Simulation summary

| Formula | Symmetry | System | Theory | Remark | Result |
|---|---|---|---|---|---|
| SrMgCr<sub>2</sub>O<sub>8</sub> | P-3m1, No. 164 | n-type carriers | HSE06 + SOC | The electrons are so heavy that they may hop rather than move in bands, which the calculation assumes | Seebeck coefficient at 300 K (doping 1e+18 per cm³) -786 μV/K; Seebeck coefficient at 300 K (doping 1e+19 per cm³) -587 μV/K; Seebeck coefficient at 300 K (doping 1e+20 per cm³) -389 μV/K; Seebeck coefficient at 300 K (doping 1e+21 per cm³) -190 μV/K |
| Sr<sub>3</sub>Lu<sub>4</sub>O<sub>9</sub> | R32, No. 155 | n-type carriers | r2SCAN + SOC | - | Seebeck coefficient at 300 K (doping 1e+18 per cm³) -398 μV/K; Seebeck coefficient at 300 K (doping 1e+19 per cm³) -208 μV/K; Seebeck coefficient at 300 K (doping 1e+20 per cm³) -67 μV/K |
| K<sub>3</sub>As | P6<sub>3</sub>/mmc, No. 194 | n-type carriers | HSE06 + SOC | - | Seebeck coefficient at 300 K (doping 1e+18 per cm³) -260 μV/K; Seebeck coefficient at 300 K (doping 1e+19 per cm³) -100 μV/K; Seebeck coefficient at 300 K (doping 1e+20 per cm³) -29 μV/K |
| marcasite FeS<sub>2</sub> | - | n-type carriers | HSE06 + SOC | - | Seebeck coefficient at 300 K (doping 1e+18 per cm³) -529 μV/K; Seebeck coefficient at 300 K (doping 1e+19 per cm³) -333 μV/K; Seebeck coefficient at 300 K (doping 1e+20 per cm³) -151 μV/K; Seebeck coefficient at 300 K (doping 1e+21 per cm³) -50 μV/K |